Computed values

InGaAlSb3 [Cm] / r2SCAN / mean distance from Ga to its 4 nearest neighbours: 2.679 Å / mean distance from In to its 4 nearest neighbours: 2.808 Å